At the r²SCAN level, Cu3Au12Al in P4/mmm shows a Cu–Au nearest-neighbor distance of 2.82 Å, a shortest Au–Au bond length of 2.83 Å and an Au–Al nearest-neighbor distance of 2.85 Å. At the r²SCAN level, TaNi14Cu in P4/mmm shows a shortest Ni–Ni bond length of 2.45 Å, a Ni–Cu nearest-neighbor distance of 2.50 Å and a Ta–Ni nearest-neighbor distance of 2.50 Å.